First-principles data

| Formula | Symmetry | System | Theory | Remark | Result |
|---|---|---|---|---|---|
| rhombohedral YOF | - | Na interstitial migration, charge state +1 | RPA+ on HSE06's orbitals | this method missed its lab check | migration barrier in the (0 0 1) plane 3.40 eV |
| monoclinic HoP₅ (holmium phosphide) | P2₁/m | electrons | HSE06 | - | peak relaxation-time-normalized power factor at 300 K 3.9 ×10¹⁰ W/(m K² s); peak relaxation-time-normalized power factor at 600 K 10 ×10¹⁰ W/(m K² s); peak relaxation-time-normalized power factor at 900 K 20 ×10¹⁰ W/(m K² s) |
| cubic intermetallic BaRhIn | P2₁3 | - | r2SCAN | - | ε″ (interband, 0.5 eV) 92; ε″ (interband, 0.75 eV) 22; ε″ (interband, 1 eV) 19; ε″ (interband, 1.25 eV) 20; ε″ (interband, 1.5 eV) 21; ε″ (interband, 2 eV) 14 |
| monoclinic Rb₂BaO₂ (rubidium barium oxide) | P2₁/c | - | r²SCAN+rVV10 | - | principal EFG component V_zz at the Ba site 18.5 ×10²¹ V/m²; η_Q(Ba) 0.45; modulus of the barium nuclear quadrupole coupling e²Qq/h 105 MHz; highest nuclear quadrupole resonance frequency of barium 54.4 MHz |
| monoclinic SnIr₃Te₅ (tin iridium telluride) | P2/m | 119Sn Mössbauer spectrum | r2SCAN | - | isomer shift (IS) at the Sn site relative to CaSnO₃ or SnO₂ 1.99 mm/s; quadrupolar splitting for Sn -2.13 mm/s; principal EFG component V_zz at the Sn site 25.6 ×10²¹ V/m²; η_Q(Sn) 0.09 |
| cubic Sn | Pa-3 | (110) facet, 8.5 Å slab | LDA | - | DOS near E_F (about ±0.2 eV) 0.515 states/eV per atom |
| tetragonal Ba₂CaWO₆ (barium calcium tungsten oxide) | I4/m | substitutional N on the O site (N_O), 4e (0, 0, 0.27) | r²SCAN with HSE06 band edges | - | triple donor level (+3/+2) below E_c 3.71 eV; double donor level (+2/+1) above E_v 1.63 eV; double donor level (+2/+1) below E_c 2.69 eV; transition level (+1/−1) above E_v 1.85 eV; transition level (+1/−1) below E_c 2.48 eV |
| cubic Mn₂CrSi (manganese chromium silicide) | Fm-3m | - | r2SCAN | - | magnetic moment 0.97 μ_B/atom |